Simulation summary

At the DFT-r2SCAN level, Ca2RuNbO6 in P21/c shows a magnetic moment of 1.0 μB per formula unit.
At the DFT-r2SCAN level, Pb2Mg(BO3)2 in No. 12 shows a net magnetic moment of 0.00 μB per formula unit.
According to r2SCAN+rVV10, LiNbO3-type LiTaO3 has a net moment per formula unit of 0.00 μB.
According to DFT-r2SCAN, Ag2ScS2Cl in No. 164 has a magnetic moment of 0.00 μB/formula unit.
At the HISS level, CsPrCdSe3 in Cmcm (remark: other calculations of this phase find no net moment) shows a net magnetic moment per f.u. of 2.00 Bohr magnetons.
According to DFT-r2SCAN, MgIn5O8 in F-43m has a magnetic moment of 0.00 μB per formula unit.
According to DFT-r2SCAN, ZrNiSn half-Heusler has a net magnetisation of 0.00 μB per formula unit.
At the r2SCAN+U level, AgPb2Zn2GaW2O12 in No. 73 shows a magnetic moment per formula unit of 0.00 μB.
At the DFT-r2SCAN level, Hf5AlSn3 in P63/mcm shows a net moment per formula unit of 0.00 μB.
According to DFT-HSE06, Si2Te3 in No. 147 has a magnetic moment of 0.00 μB per formula unit.
According to DFT-HSE06, CeHf7O16 in No. 1 has a total magnetic moment of 0.00 μB per formula unit.
According to DFT-r2SCAN, Zr6Cu7Zn16 in No. 225 has a magnetic moment of 0.00 μB per formula unit.
At the DFT-PBE level, MnCrF5 in No. 15 shows a total magnetic moment per formula unit of 0.00 μB.
According to DFT-r2SCAN, IrAg in No. 59 has a net magnetic moment per f.u. of 0.00 Bohr magnetons.
According to r2SCAN+rVV10, Zn6Mn2As2Te5 in I-4m2 has a net magnetic moment per f.u. of 0.00 Bohr magnetons.
According to DFT (LDA), VCo3Ga2 in No. 65 (remark: another spin order may be lower) has a magnetic moment per formula unit of 1.21 μB.
At the r2SCAN+rVV10 level, BaPa2Se5 in No. 140 shows a magnetic moment of 2.0 μB/formula unit.
At the DFT-r2SCAN level, Co2PdCuO in No. 123 (remark: doubtful: the cell isn't fully relaxed; another spin order may be lower) shows a magnetic moment per formula unit of 3.28 μB.
According to DFT-r2SCAN, NaTiNBr in R3m (remark: another spin order may be lower) has a magnetic moment of 1.0 μB per formula unit.
According to r2SCAN+U, Fe2Ge3O8 in No. 12 has a total spin moment per formula unit of 0.00 μB.
At the DFT-r2SCAN level, VRhAl5 in No. 123 shows a total magnetic moment per formula unit of 1.98 μB.
According to DFT-r2SCAN, GaRuO4 in No. 14 has a total spin moment of 0.00 μB/formula unit.
At the PBE+U level, MgMn3O7 in No. 148 shows a magnetic moment of 9.00 μB/formula unit.
At the DFT-r2SCAN level, RbInW2O8 in No. 164 shows a magnetic moment per formula unit of 0.00 μB.
At the DFT-PBE level, La4SbSe3 in No. 221 shows a total spin moment per formula unit of 0.00 μB.
At the DFT-r2SCAN level, Li2CuI3 in No. 36 shows a total spin moment per formula unit of 0.00 μB.
At the DFT-PBEsol level, CoRh in No. 51 shows a total magnetic moment of 0.00 μB/formula unit.
At the r2SCAN+rVV10 level, beta-CsCoO2 shows a net magnetic moment of 0.00 μB/formula unit.
According to rev-vdW-DF2, LaOs2 in No. 194 has a total spin moment per formula unit of 0.00 μB.
At the DFT-r2SCAN level, MgMn2Se2Te in No. 44 (remark: not the ground state) shows a net magnetic moment of 10.00 μB per formula unit.
At the LDA (VWN) level, MnRhPdGa in No. 216 (remark: another spin order may be lower) shows a total magnetic moment of 4.31 μB/formula unit.
According to DFT-PBEsol, Ir4NiCu5 in No. 156 (remark: another spin order may be lower) has a magnetic moment per formula unit of 0.80 μB.